formula  space group  theory  remark  result
AuGaO2  P63/mmc  PBEsol  -  unit cell volume (8 atoms) 95.66 Å³
Ba$_{3}$Ni$_{2}$O$_{5}$  P4/mmm, #123  r2SCAN+U  -  unit cell volume 187.5 Å³; number of atoms in the cell 10; volume per atom 18.75 Å³
ZnAl$_{2}$  I4/mmm, #139  r²SCAN  -  unit cell volume (6 atoms) 92.88 Å³
Mg$_{3}$MnN$_{2}$O  P4/mmm, #123  PBEsol  -  unit cell volume 75.19 Å³; number of atoms in the cell 7
LaCoC$_{2}$  Cc, #9  PBEsol  -  unit cell volume 209.9 Å³; number of formula units Z 4; volume per atom 13.12 Å³
Y$_{3}$Sc$_{3}$B$_{2}$N$_{8}$  R3m, #160  HISS+SOC  -  unit cell volume (hexagonal axes, Z = 3) 520.5 Å³; volume per atom 10.84 Å³
Li$_{9}$P$_{2}$N  R-3m, #166  PBEsol  -  unit cell volume (hexagonal axes) 585.7 Å³; number of formula units Z 3
Ca$_{3}$SnCl$_{8}$  R-3m, #166  r2SCAN+rVV10  -  unit cell volume (hexagonal axes) 998.6 Å³; number of atoms in the cell 36
AgNiSb$_{2}$  P-3m1, #164  AM05  -  unit cell volume 79.67 Å³; number of formula units Z 1; volume per atom 19.92 Å³
MoCoMn$_{2}$O$_{6}$  R3, rhombohedral  MACE-MPA-0 (machine-learned potential)  doubtful: it relaxed to a cell whose proportions differ from the given one's by over 8%  unit cell volume (hexagonal axes, Z = 3) 361.5 Å³; volume per atom 12.05 Å³
defect stannite HgIn$_{2}$Te$_{4}$  -  PBE  -  unit cell volume (Z = 2) 517.2 Å³
AuBiSb  C2, #5  r2SCAN+rVV10  -  unit cell volume 339.5 Å³; number of atoms in the cell 12
KLiS  P4/nmm, #129  PET-OMAD-S (machine-learned potential)  -  unit cell volume (Z = 2) 125.9 Å³
NiAl$_{2}$  P-3m1, #164  PBEsol  -  unit cell volume (Z = 1) 40.55 Å³; volume per atom 13.52 Å³
CoTe$_{3}$  Im-3, #204  r2SCAN+rVV10  -  unit cell volume (Z = 8) 836.8 Å³
CdZn$_{3}$SiO$_{6}$  R3m, #160  HSE06  -  unit cell volume (hexagonal axes, Z = 3) 374.6 Å³